First-principles data

[BEEF-vdW] C10H6Br2N4 in P-1: unit cell volume (Z = 2) = 603.4 Å³
[SCAN+rVV10] GeSnS3Te in P3m1: unit cell volume = 138.7 Å³, number of atoms in the cell = 6, volume per atom = 23.11 Å³